V5Al [Cmmm, orthorhombic] | PET-MAD-S 1.6 (machine-learned potential) | lowest optical-branch frequency at the BZ center (negative for an imaginary mode) 145.1 1/cm
Y3Si2C2 [I4/mmm, tetragonal] | r²SCAN | lowest optical-branch frequency at the BZ center (negative for an imaginary mode) 61.86 1/cm
La5Pd2O12(001) slab [C2/m, monoclinic], top layer La, then 2 O | r²SCAN | E_vac − E_F 2.88 eV
Hg2ZnS3(010) slab [Imm2, orthorhombic] | r2SCAN+rVV10 | specific surface energy 0.40 J m⁻²
BaMgMnS3 [Cmcm] | r²SCAN | average atomic basin volume of barium from Bader analysis 26.2 Å³ | average atomic basin volume of magnesium from Bader analysis 5.9 Å³ | average atomic basin volume of manganese from Bader analysis 12.2 Å³ | average atomic basin volume of sulfur from Bader analysis 30.6 Å³
Sc3VO [P4/mmm, tetragonal] | r²SCAN | magnitude of the O quadrupole coupling constant 1.69 MHz | highest-frequency O NQR line 0.508 MHz
KNaSmTaO5 [P4/nmm, tetragonal], barium incorporated on the potassium sublattice, in the growth environment that most promotes this defect | r2SCAN with HSE06 band edges (remark: further charges may be stable) | defect formation energy at the valence band maximum (q = +1) -3.00 eV
NiMn15O32 [R-3m, rhombohedral] | r2SCAN+U | hole effective density of states (Nv) at 300 K 1.5e+21 per cm³ | splitting between the top valence band and the next same-spin band 0.00 eV | energy distance to the opposite-spin VBM 0.24 eV
melt-quenched amorphous B66H34 (density 1.306 g/cm³) | r2SCAN with HSE06's shift (remark: a learned potential made the glass; this method failed a lab check: refractive index) | index of refraction (n) for 633 nm light 2.220
SrCa2Ag [P4/mmm, tetragonal] | r²SCAN | magnitude of the Ca quadrupole coupling constant 0.229 MHz | highest-frequency Ca NQR line 0.049 MHz | principal EFG component V_zz at the Ag site 0.53 ×10²¹ V/m² | EFG asymmetry (Ag) 0.00
Y2MgAg3 [P-3m1] | r²SCAN | wavelength of the dip in R(λ) 430 nm | minimum reflectance of the dip 34 %
CrMnP [P-62m, hexagonal] | r²SCAN | Re ε_r at 633 nm wavelength 3.8 | imaginary permittivity ε″ at 633 nm 20
I4/mmm Ba2HfS4(001) on P-31m CdAs2O6(10-12) | r2SCAN+rVV10 with HSE06 band edges | VBM of Ba2HfS4 relative to CdAs2O6 1.83 eV | CBM of Ba2HfS4 relative to CdAs2O6 -0.77 eV
Fe5CoNi4 [P4/m], (101) surface, 8.9 Å film | GGA-PBEsol | specific surface energy 2.97 J m⁻²
SrSbSe2F [P4/nmm, tetragonal], conduction electrons | HSE06 with spin–orbit coupling | peak τ-scaled power factor σS²/τ at 300 K 28 ×10¹⁰ W/(m K² s) | peak τ-scaled power factor σS²/τ at 600 K 100 ×10¹⁰ W/(m K² s) | peak τ-scaled power factor σS²/τ at 900 K 190 ×10¹⁰ W/(m K² s)
AlAsSb (12.5% Sb)–GaAsSb (12.5% Sb) heterointerface, strained to GaAs (110) | HSE06 with spin–orbit coupling | CBM of GaAs0.875Sb0.125 relative to AlAs0.875Sb0.125 -0.030 eV | VBM of AlAs0.875Sb0.125 relative to GaAs0.875Sb0.125 -0.496 eV | calculated bandgap of AlAs0.875Sb0.125 1.599 eV | calculated bandgap of GaAs0.875Sb0.125 1.073 eV
BaYHf2N4 [R-3m] | r²SCAN | crystal density 9.31 g/cm3 | decomposition energy (negative if stable) 36 meV/atom | E_coh 6.50 eV/atom | total DOS at the Fermi energy 0.18 per eV per atom
In2AlGaSe6 [P1], +2.25% uniaxial strain along [001] | BEEF-vdW (remark: doubtful) | hole conductivity effective mass (directional harmonic mean) 0.449 m_e
BaSr2S3 [P-3m1, trigonal] | r2SCAN+rVV10 | principal EFG component V_zz at the Ba site -3.80 ×10²¹ V/m² | EFG asymmetry (Ba) 0.00 | magnitude of the Ba quadrupole coupling constant 21.7 MHz | highest-frequency Ba NQR line 10.9 MHz | principal EFG component V_zz at the Sr site 0.76 ×10²¹ V/m² | EFG asymmetry (Sr) 0.00
tetragonal Ta [P4_2/mnm, tetragonal] | r²SCAN | crystal density 16.30 g/cm3 | decomposition energy (negative if stable) -10 meV/atom | E_coh 7.97 eV/atom | total DOS at the Fermi energy 0.69 per eV per atom; vs experiment: density 16.326 g/cm³ (β); Ta (Im-3m): cohesive energy 186.8 kcal/mol (298 K)
CuMn5O12 [C2/m, monoclinic] | r2SCAN+U+rVV10 | ΔE_hull 126 meV/atom | crystal density 4.71 g/cm3
Ba3SrRu2O9 [C2/c, monoclinic], temperature: 300 K | r²SCAN | lattice thermal conductivity κ_L of an individual 100 nm crystallite along the a axis 0.82 W/(m K) | b-axis lattice thermal conductivity of a single 100 nm grain 0.77 W/(m K) | single-grain lattice thermal conductivity κ_l (c axis, 100 nm grain) 0.77 W/(m K)
CrB4 (001) deposited on KInTe2 (100) | r2SCAN+rVV10 | shortest nearest-neighbour distance across the interface 2.53 Å | interface dipole barrier 0.372 eV
LiTlCl2 [Cmcm, orthorhombic] | r²SCAN | volume 25.7 Å3/atom